Q: What does r²SCAN+rVV10 give for KZnSb (space group No. 194)?
A: The elastic constant (C11) is 95.8 GPa, the elastic constant (C12) is 27.6 GPa, the elastic constant (C13) is 9.3 GPa, the elastic constant (C33) is 33.0 GPa and the elastic constant (C44) is 14.7 GPa.